LaSn2Te4 in Cmcm, orthorhombic by r²SCAN+rVV10 => 5d orbital population per La atom (occupied states) 1.9, 4f orbital population per La atom (occupied states) 0.2, mean energy of the filled lanthanum 4f states measured from the Fermi level -1.50 eV, 5s orbital population per Sn atom (occupied states) 1.8, mean energy of the filled tin 5s states measured from the Fermi level -6.29 eV, 5p orbital population per Sn atom (occupied states) 2.0
AuAsTe in P-1, triclinic by r²SCAN+rVV10 => 5d orbital population per Au atom (occupied states) 9.5, mean energy of the filled gold 5d states measured from the Fermi level -4.90 eV, 4s orbital population per As atom (occupied states) 1.8, mean energy of the filled arsenic 4s states measured from the Fermi level -11.22 eV, 4p orbital population per As atom (occupied states) 3.4, mean energy of the filled arsenic 4p states measured from the Fermi level -3.92 eV
NaCo2F5 in Cmcm by r²SCAN+U => 3d orbital population per Co atom (occupied states) 7.1, band center ε_3d − E_VBM of occupied Co states -2.07 eV, 2p orbital population per F atom (occupied states) 5.8, band center ε_2p − E_VBM of occupied F states -3.82 eV
C15H10ClN3O5 in P-1 by r²SCAN+rVV10 => 2p orbital population per N atom (occupied states) 2.8, band center ε_2p − E_VBM of occupied N states -6.30 eV, 3p orbital population per Cl atom (occupied states) 5.0, band center ε_3p − E_VBM of occupied Cl states -4.11 eV
C13H17NO2Se in P-1, triclinic by r²SCAN+rVV10 => 2p orbital population per N atom (occupied states) 3.4, band center ε_2p − E_VBM of occupied N states -6.33 eV, 4p orbital population per Se atom (occupied states) 4.4, band center ε_4p − E_VBM of occupied Se states -1.09 eV
Ag2Ta2O3F6 in P212121, orthorhombic by DFT (r2SCAN) => 4d orbital population per Ag atom (occupied states) 10, band center ε_4d − E_VBM of occupied Ag states -0.49 eV, 5d orbital population per Ta atom (occupied states) 2.2, band center ε_5d − E_VBM of occupied Ta states -4.87 eV, 2p orbital population per O atom (occupied states) 4.9, band center ε_2p − E_VBM of occupied O states -3.18 eV
FeCu2Al3 in Cmmm, orthorhombic by DFT (r2SCAN) => 3d orbital population per Fe atom (occupied states) 7.1, mean energy of the filled iron 3d states measured from the Fermi level -1.95 eV, 3d orbital population per Cu atom (occupied states) 9.7, mean energy of the filled copper 3d states measured from the Fermi level -4.26 eV, 3p orbital population per Al atom (occupied states) 2.5, mean energy of the filled aluminum 3p states measured from the Fermi level -4.46 eV
CaCuGe2O6 in P21/c, monoclinic by r²SCAN+U => 2p orbital population per O atom (occupied states) 5.1, band center ε_2p − E_VBM of occupied O states -2.80 eV
HgZnO2 in R-3m by DFT (r2SCAN) => 5d orbital population per Hg atom (occupied states) 9.6, band center ε_5d − E_VBM of occupied Hg states -7.23 eV, 3d orbital population per Zn atom (occupied states) 9.9, band center ε_3d − E_VBM of occupied Zn states -4.41 eV, 2p orbital population per O atom (occupied states) 5.2, band center ε_2p − E_VBM of occupied O states -2.87 eV
Y2ZnGa5 in I4mm by DFT (r2SCAN) => 4p orbital population per Ga atom (occupied states) 2.1, mean energy of the filled gallium 4p states measured from the Fermi level -3.17 eV
KMnInBr4 in P21/m, monoclinic by r²SCAN+U+rVV10 => 5p orbital population per In atom (occupied states) 0.8, 4p orbital population per Br atom (occupied states) 5.6, band center ε_4p − E_VBM of occupied Br states -2.05 eV
Ca3Au2Ga in P4/mmm by DFT (r2SCAN) => 5d orbital population per Au atom (occupied states) 9.8, mean energy of the filled gold 5d states measured from the Fermi level -4.64 eV, 4s orbital population per Ga atom (occupied states) 1.6, mean energy of the filled gallium 4s states measured from the Fermi level -5.69 eV, 4p orbital population per Ga atom (occupied states) 2.8, mean energy of the filled gallium 4p states measured from the Fermi level -1.30 eV
Ru2GaP in P4/mmm by DFT (r2SCAN) => 4d orbital population per Ru atom (occupied states) 7.4, mean energy of the filled ruthenium 4d states measured from the Fermi level -3.11 eV, 4s orbital population per Ga atom (occupied states) 1.0, mean energy of the filled gallium 4s states measured from the Fermi level -8.14 eV, 4p orbital population per Ga atom (occupied states) 2.1, mean energy of the filled gallium 4p states measured from the Fermi level -4.82 eV
C8H8O14P2Sn4 in P21/c, monoclinic by r²SCAN+rVV10 => 5s orbital population per Sn atom (occupied states) 1.7, band center ε_5s − E_VBM of occupied Sn states -3.51 eV, 5p orbital population per Sn atom (occupied states) 1.1, band center ε_5p − E_VBM of occupied Sn states -3.41 eV, 1s orbital population per H atom (occupied states) 0.7, band center ε_1s − E_VBM of occupied H states -5.37 eV
Ba3Au9Sn2 in Immm, orthorhombic by DFT (r2SCAN) => 5p orbital population per Ba atom (occupied states) 6.0, mean energy of the filled barium 5p states measured from the Fermi level -13.57 eV, 5d orbital population per Au atom (occupied states) 9.8, mean energy of the filled gold 5d states measured from the Fermi level -4.27 eV, 5s orbital population per Sn atom (occupied states) 1.8, mean energy of the filled tin 5s states measured from the Fermi level -7.07 eV
Ti2Pt3Al in Cmmm by DFT (r2SCAN) => 3d orbital population per Ti atom (occupied states) 2.9, mean energy of the filled titanium 3d states measured from the Fermi level -2.47 eV, 5d orbital population per Pt atom (occupied states) 8.9, mean energy of the filled platinum 5d states measured from the Fermi level -4.50 eV, 3p orbital population per Al atom (occupied states) 2.4, mean energy of the filled aluminum 3p states measured from the Fermi level -4.95 eV
HfPd2Zn in I4/mmm, tetragonal by DFT (r2SCAN) => 5d orbital population per Hf atom (occupied states) 3.1, mean energy of the filled hafnium 5d states measured from the Fermi level -3.20 eV, 4d orbital population per Pd atom (occupied states) 9.3, mean energy of the filled palladium 4d states measured from the Fermi level -4.14 eV, 3d orbital population per Zn atom (occupied states) 9.9, mean energy of the filled zinc 3d states measured from the Fermi level -7.87 eV
Ca3Si2O6(OH)2·2H2O in Cc, monoclinic by DFT (r2SCAN) => 1s orbital population per H atom (occupied states) 0.4, band center ε_1s − E_VBM of occupied H states -6.72 eV, 3p orbital population per Si atom (occupied states) 0.9, band center ε_3p − E_VBM of occupied Si states -3.51 eV, 2p orbital population per O atom (occupied states) 5.2, band center ε_2p − E_VBM of occupied O states -2.44 eV
Rb2PbThSe4 in P2/m, monoclinic by r²SCAN+rVV10 => 5f orbital population per Th atom (occupied states) 0.6, band center ε_5f − E_VBM of occupied Th states -1.25 eV, 4p orbital population per Se atom (occupied states) 4.8, band center ε_4p − E_VBM of occupied Se states -1.74 eV
CrTa2O6 in P42/mnm, tetragonal by r²SCAN+U => 3d orbital population per Cr atom (occupied states) 4.2, mean energy of the filled chromium 3d states measured from the Fermi level -4.05 eV, 5d orbital population per Ta atom (occupied states) 2.4, mean energy of the filled tantalum 5d states measured from the Fermi level -7.24 eV, 2p orbital population per O atom (occupied states) 4.9, mean energy of the filled oxygen 2p states measured from the Fermi level -6.40 eV
BaPd3In5 in Cmcm by DFT (r2SCAN) => 5p orbital population per Ba atom (occupied states) 6.0, mean energy of the filled barium 5p states measured from the Fermi level -14.04 eV, 4d orbital population per Pd atom (occupied states) 9.4, mean energy of the filled palladium 4d states measured from the Fermi level -3.11 eV, 5s orbital population per In atom (occupied states) 1.1, mean energy of the filled indium 5s states measured from the Fermi level -5.73 eV
CsAg2CeCl6 in R-3, rhombohedral by r²SCAN+U => 5p orbital population per Cs atom (occupied states) 6.0, band center ε_5p − E_VBM of occupied Cs states -7.93 eV, 4d orbital population per Ag atom (occupied states) 9.9, band center ε_4d − E_VBM of occupied Ag states -2.28 eV, 5d orbital population per Ce atom (occupied states) 1.5, 4f orbital population per Ce atom (occupied states) 1.2
LaRhP in P213, cubic by DFT (r2SCAN) => 5d orbital population per La atom (occupied states) 2.1, mean energy of the filled lanthanum 5d states measured from the Fermi level -2.55 eV, 4f orbital population per La atom (occupied states) 0.2, mean energy of the filled lanthanum 4f states measured from the Fermi level -1.96 eV, 4d orbital population per Rh atom (occupied states) 8.4, mean energy of the filled rhodium 4d states measured from the Fermi level -2.80 eV
Ba3ScIrO6 in R-3c, rhombohedral by DFT (r2SCAN) => 5p orbital population per Ba atom (occupied states) 5.8, band center ε_5p − E_VBM of occupied Ba states -12.23 eV, 3d orbital population per Sc atom (occupied states) 1.2, band center ε_3d − E_VBM of occupied Sc states -3.58 eV, 5d orbital population per Ir atom (occupied states) 7.1, band center ε_5d − E_VBM of occupied Ir states -2.43 eV
Y3MgRhIr2Zn2 in Amm2, orthorhombic by DFT (r2SCAN) => 4d orbital population per Y atom (occupied states) 2.2, mean energy of the filled yttrium 4d states measured from the Fermi level -2.72 eV, 4d orbital population per Rh atom (occupied states) 8.8, mean energy of the filled rhodium 4d states measured from the Fermi level -2.32 eV, 5d orbital population per Ir atom (occupied states) 8.3, mean energy of the filled iridium 5d states measured from the Fermi level -2.50 eV
Tb2Ni2In in P4/mbm, tetragonal by DFT (r2SCAN) => 5p orbital population per In atom (occupied states) 2.3, mean energy of the filled indium 5p states measured from the Fermi level -2.30 eV
Gd3YV4O16 in C222, orthorhombic by DFT (r2SCAN) => 5d orbital population per Gd atom (occupied states) 1.1, band center ε_5d − E_VBM of occupied Gd states -2.52 eV, 4f orbital population per Gd atom (occupied states) 7.1, band center ε_4f − E_VBM of occupied Gd states -1.89 eV, 4d orbital population per Y atom (occupied states) 1.1, band center ε_4d − E_VBM of occupied Y states -2.52 eV
Rb2HAsO4·2H2O in P21/c by DFT (r2SCAN) => 4p orbital population per As atom (occupied states) 1.2, band center ε_4p − E_VBM of occupied As states -3.87 eV, 2p orbital population per O atom (occupied states) 5.0, band center ε_2p − E_VBM of occupied O states -2.10 eV
PtGeTe in Pmn21 by DFT (r2SCAN) => 5d orbital population per Pt atom (occupied states) 8.8, mean energy of the filled platinum 5d states measured from the Fermi level -4.19 eV, 4s orbital population per Ge atom (occupied states) 1.6, mean energy of the filled germanium 4s states measured from the Fermi level -8.65 eV, 4p orbital population per Ge atom (occupied states) 2.6, mean energy of the filled germanium 4p states measured from the Fermi level -3.65 eV
FeRuP in Pnma, orthorhombic by DFT (r2SCAN) => 3d orbital population per Fe atom (occupied states) 6.9, mean energy of the filled iron 3d states measured from the Fermi level -2.46 eV, 4d orbital population per Ru atom (occupied states) 7.3, mean energy of the filled ruthenium 4d states measured from the Fermi level -2.93 eV, 3p orbital population per P atom (occupied states) 3.5, mean energy of the filled phosphorus 3p states measured from the Fermi level -5.84 eV
Hf2TiNi3PdAs4 in Pm by DFT (r2SCAN) => 4d orbital population per Pd atom (occupied states) 9.2, mean energy of the filled palladium 4d states measured from the Fermi level -3.95 eV, 4s orbital population per As atom (occupied states) 1.5, mean energy of the filled arsenic 4s states measured from the Fermi level -12.31 eV, 4p orbital population per As atom (occupied states) 3.8, mean energy of the filled arsenic 4p states measured from the Fermi level -4.48 eV
ScRh3Ga2 in Cmmm by DFT (r2SCAN) => 3d orbital population per Sc atom (occupied states) 1.8, mean energy of the filled scandium 3d states measured from the Fermi level -3.19 eV, 4d orbital population per Rh atom (occupied states) 8.4, mean energy of the filled rhodium 4d states measured from the Fermi level -2.97 eV, 4s orbital population per Ga atom (occupied states) 1.0, mean energy of the filled gallium 4s states measured from the Fermi level -7.76 eV